First-principles data

Cs3Ag2Ge2Cl9 (Cm) was studied in r2SCAN, where its net magnetic moment equals 0.00 μB/formula unit.
CeBiO2Te (P2_1/m) was studied in optPBE-vdW (remark: another spin order may be lower), where its magnetic moment per formula unit equals 0.95 μB.
CuIn5S8 (F-43m) was studied in r²SCAN+rVV10, where its magnetic moment per formula unit equals 0.00 μB.
Within PBE+U, NaMnRhF6 (P4_2nm) is found to have a magnetic moment of 0.00 μB per formula unit.
Li3BiS3 (P-31m) was studied in r2SCAN, where its magnetic moment equals 0.00 μB/formula unit.
LiPbTiH6 (F-43m) was studied in LDA, where its total moment μ_tot equals 0.08 μB per formula unit.
Within r2SCAN, Mg4HgS5 (I4/m) is found to have a net magnetic moment of 0.00 μB/formula unit.
MnSb4Se7 (Cm) was studied in r²SCAN+rVV10, where its magnetic moment equals 0.00 μB/formula unit.
FeCrO3 (Pna2_1) was studied in r²SCAN+U, where its net magnetic moment equals 0.00 μB per formula unit.
Within RPBE, ScCuCr2S4 (P4/mmm) is found to have a total spin moment of 0.00 μB per formula unit.
RuCoSi (F-43m) was studied in PBEsol (remark: another spin order may be lower), where its magnetic moment per formula unit equals 1.42 μB.
Ca3HgGe (P4/nmm) was studied in r2SCAN, where its net magnetic moment equals 0.3 μB/formula unit.
HoNi2Ge2 (I4/mmm) was studied in r2SCAN (remark: 4f moments left out), where its magnetic moment equals 0.00 μB/formula unit.
Within PBEsol, TiNb2C2 (R-3m) is found to have a net moment per formula unit of 0.00 μB.
Within HSE06, SrCuSeF (P4/nmm) is found to have a magnetic moment of 0.00 μB/formula unit.
RbIrF6 (R-3m) was studied in HSE06 (remark: other calculations of this phase find no net moment), where its total magnetic moment equals 2.0 μB/formula unit.